Simulation summary

## RhCuAg4 [Pmmm]
PBEsol+SOC results
total spin moment: 0.42 μB per formula unit

## Nb$_{4}$B [No. 136]
DFT (r2SCAN) results
magnetic moment: 0.00 μB per formula unit

## Na$_{2}$Zn$_{2}$Si$_{2}$O$_{7}$ [No. 40]
hybrid DFT (HSE06) results
magnetic moment: 0.00 μB per formula unit

## CrNb$_{3}$S$_{6}$ [No. 182]
BLYP results
magnetic moment: 3.01 μB per formula unit

## RuCu$_{4}$Ni$_{4}$ [No. 139]
hybrid DFT (HSE06) results
remark: another spin order may be lower
total spin moment: 5.28 μB/formula unit

## Hf$_{3}$Ta$_{2}$Ge$_{3}$C [No. 12]
DFT (r2SCAN) results
net moment per formula unit: 0.00 μB

## CeMnCuGe$_{2}$ [No. 119]
MS-PBEl results
remark: another spin order may be lower
net magnetic moment: 4.48 μB/formula unit

## Fe$_{6}$Ni$_{3}$Si$_{2}$Ge [No. 44]
hybrid DFT (HSE06) results
remark: another spin order may be lower
total magnetic moment per formula unit: 18.0 μB

## La4ScAg3 [Pmmm]
DFT (r2SCAN) results
magnetic moment per formula unit: 0.34 μB

## Ce$_{3}$Co$_{2}$Ge$_{2}$ [No. 71]
DFT (r2SCAN) results
total magnetization per formula unit: 1.34 μB

## Li4MnNiGe2S8 [Amm2]
DFT (PBEsol) results
remark: another spin order may be lower
net magnetic moment: 6.95 μB/formula unit

## Ba$_{3}$CaPt [No. 160]
DFT (r2SCAN) results
magnetic moment per formula unit: 0.36 μB

## Ag6PdF12 [R-3]
DFT (r2SCAN) results
net magnetic moment: 2.00 μB per formula unit

## Cu$_{2}$CrF$_{5}$ [No. 15]
DFT (r2SCAN) results
remark: another spin order may be lower
magnetic moment per formula unit: 3.00 μB

## EuAl$_{2}$Sb$_{2}$O$_{7}$ [No. 155]
DFT (r2SCAN) results
total spin moment: 6.99 μB per formula unit

## L12 YPd$_{3}$
DFT (LDA) results
magnetic moment: 0.00 μB/formula unit

## Sc$_{2}$Nb$_{2}$SnC$_{3}$ [No. 194]
DFT (PBEsol) results
magnetic moment per formula unit: 0.00 μB

## Al4SbAs3 [P-43m]
r²SCAN+rVV10 results
net magnetic moment: 0.00 μB per formula unit

## NaNiV$_{3}$O$_{9}$ [No. 40]
DFT (PBEsol) results
remark: the magnetic order is undecided
total magnetic moment: 2.00 μB/formula unit

## Nd$_{3}$HfAs$_{5}$ [No. 193]
r²SCAN+rVV10 results
remark: 4f moments left out
total magnetic moment: 0.00 μB per formula unit

## CaLaY2Te4 [P4/mmm]
DFT (PBEsol) results
magnetic moment: 0.00 μB/formula unit

## Na$_{3}$AsSe$_{3}$ [No. 198]
r²SCAN+rVV10 results
total spin moment per formula unit: 0.00 μB

## SrAu$_{2}$O$_{4}$ [No. 88]
r²SCAN+U results
total magnetic moment per formula unit: 0.00 μB

## Hf$_{2}$Cr$_{3}$CN$_{4}$ [No. 166]
rSCAN results
remark: another spin order may be lower
net moment per formula unit: 8.62 μB

## CrRh2Ni9 [P4/mmm]
DFT (r2SCAN) results
remark: another spin order may be lower
magnetic moment: 11.36 μB/formula unit

## KCuAl$_{2}$Te$_{4}$ [No. 15]
DFT (r2SCAN) results
net moment per formula unit: 0.00 μB

## KNaMnSb [P21/m]
DFT (PBE) results
total spin moment: 0.00 μB per formula unit

## LiCdInO3 [Imm2]
DFT (r2SCAN) results
magnetic moment: 0.00 μB/formula unit

## H$_{2}$PO$_{2}$Cl [No. 1]
r²SCAN+D4 results
total spin moment: 0.00 μB/formula unit

## beta-lithium metatitanate
DFT (r2SCAN) results
total magnetic moment: 0.00 μB/formula unit

## InAsTe3 [P21/m]
hybrid DFT (HSE06) results
total magnetization per formula unit: 0.00 μB

## cubic barium plutonate
DFT (r2SCAN) results
magnetic moment: 0.00 μB per formula unit